Compound	Space group	Functional	Result
MgRuGa2	Cmcm	r2SCAN	free-carrier plasma frequency 3.81 eV; vF,rms 5.68 ×10⁵ m/s; product of electrical resistivity ρ and carrier mean free path λ 20.7 ×10⁻¹⁶ Ω m²; minimum plasma frequency 2.46 eV; ħω_p (max) 5.46 eV; resistivity–mean free path product along the best axis 10.7 ×10⁻¹⁶ Ω m²
La6As3P2Se	C2/m	r2SCAN+rVV10	free-carrier plasma frequency 2.81 eV; vF,rms 6.47 ×10⁵ m/s; product of electrical resistivity ρ and carrier mean free path λ 40.9 ×10⁻¹⁶ Ω m²; minimum plasma frequency 2.65 eV; ħω_p (max) 2.92 eV; resistivity–mean free path product along the best axis 37.4 ×10⁻¹⁶ Ω m²
La10Ga3As3	P-62m	r2SCAN	free-carrier plasma frequency 1.57 eV; vF,rms 1.92 ×10⁵ m/s; product of electrical resistivity ρ and carrier mean free path λ 41.5 ×10⁻¹⁶ Ω m²; minimum plasma frequency 1.52 eV; ħω_p (max) 1.60 eV; resistivity–mean free path product along the best axis 40.8 ×10⁻¹⁶ Ω m²
Na3Ce2VSe6	C2/m	r2SCAN+rVV10	free-carrier plasma frequency 0.19 eV; vF,rms 0.15 ×10⁵ m/s; product of electrical resistivity ρ and carrier mean free path λ 244 ×10⁻¹⁶ Ω m²; minimum plasma frequency 0.13 eV; ħω_p (max) 0.22 eV; resistivity–mean free path product along the best axis 176 ×10⁻¹⁶ Ω m²
Dy2Co12P7	P-6	r2SCAN	free-carrier plasma frequency 1.42 eV; vF,rms 1.67 ×10⁵ m/s; product of electrical resistivity ρ and carrier mean free path λ 47.3 ×10⁻¹⁶ Ω m²; minimum plasma frequency 1.37 eV; ħω_p (max) 1.50 eV; resistivity–mean free path product along the best axis 40.4 ×10⁻¹⁶ Ω m²
RbFeZrS3	Cmcm	r2SCAN	free-carrier plasma frequency 1.00 eV; vF,rms 1.98 ×10⁵ m/s; product of electrical resistivity ρ and carrier mean free path λ 120 ×10⁻¹⁶ Ω m²; minimum plasma frequency 0.08 eV; ħω_p (max) 1.46 eV; resistivity–mean free path product along the best axis 62.3 ×10⁻¹⁶ Ω m²
Cu3AuSn	P213	r2SCAN	free-carrier plasma frequency 5.22 eV; vF,rms 6.48 ×10⁵ m/s; product of electrical resistivity ρ and carrier mean free path λ 13.1 ×10⁻¹⁶ Ω m²
Y3Rh8Pd	R3m	r2SCAN	free-carrier plasma frequency 3.64 eV; vF,rms 3.08 ×10⁵ m/s; product of electrical resistivity ρ and carrier mean free path λ 12.8 ×10⁻¹⁶ Ω m²; minimum plasma frequency 3.43 eV; ħω_p (max) 3.74 eV; resistivity–mean free path product along the best axis 12.3 ×10⁻¹⁶ Ω m²
NdPd2Ge	Pnma	r2SCAN	free-carrier plasma frequency 2.28 eV; vF,rms 3.13 ×10⁵ m/s; product of electrical resistivity ρ and carrier mean free path λ 31.7 ×10⁻¹⁶ Ω m²; minimum plasma frequency 1.74 eV; ħω_p (max) 2.52 eV; resistivity–mean free path product along the best axis 25.8 ×10⁻¹⁶ Ω m²
PdAg3	I4/mmm	r2SCAN	free-carrier plasma frequency 7.41 eV; vF,rms 11.7 ×10⁵ m/s; product of electrical resistivity ρ and carrier mean free path λ 10.7 ×10⁻¹⁶ Ω m²; minimum plasma frequency 7.33 eV; ħω_p (max) 7.57 eV; resistivity–mean free path product along the best axis 10.1 ×10⁻¹⁶ Ω m²
NaPu4Br10	I4/m	r2SCAN+U	free-carrier plasma frequency 0.32 eV; vF,rms 0.35 ×10⁵ m/s; product of electrical resistivity ρ and carrier mean free path λ 184 ×10⁻¹⁶ Ω m²; minimum plasma frequency 0.32 eV; ħω_p (max) 0.33 eV; resistivity–mean free path product along the best axis 177 ×10⁻¹⁶ Ω m²
Ca3Co2Ga7	Cmmm	r2SCAN	free-carrier plasma frequency 2.11 eV; vF,rms 3.13 ×10⁵ m/s; product of electrical resistivity ρ and carrier mean free path λ 38.3 ×10⁻¹⁶ Ω m²; minimum plasma frequency 1.24 eV; ħω_p (max) 3.13 eV; resistivity–mean free path product along the best axis 19.0 ×10⁻¹⁶ Ω m²